DFT results

## ZnSiN2 [P3m1], -1% biaxial strain in the (0001) plane
mBJ results
me*: 0.31 m_e

## SnVSrBaO6 [P3m1, trigonal]
PBE+U results
remark: doubtful
me*: 2.96 m_e

## GeSiC2 [R3m], +2.4% biaxial strain in the (0001) plane, other dimensions held
PBEsol results
me*: 0.32 m_e

## NaAsCO [R3m, rhombohedral]
PBEsol results
me*: 0.64 m_e

## pyrite FeS2 [Pa-3]
GLLB-SC results
me*: 0.44 m_e

## AgGdS2 [R3m, rhombohedral]
PBE results
remark: doubtful: the gap is so narrow that the bands may be inverted
me*: 0.33 m_e

## BS [Pnnm, orthorhombic]
r²SCAN+rVV10 results
me*: 0.71 m_e

## AlH3 [R-3c, rhombohedral], 10 GPa
PBE results
me*: 0.34 m_e

## InScN2 [R-3m, rhombohedral]
revPBE results
remark: doubtful
me*: 0.22 m_e

## MoW2S3Se3 [Cm, monoclinic]
LDA results
remark: doubtful
me*: 0.53 m_e

## CrSbO4 [Cmmm, orthorhombic]
r²SCAN+U results
me*: 0.59 m_e

## rock-salt CaS, 2 GPa
PBE results
me*: 0.41 m_e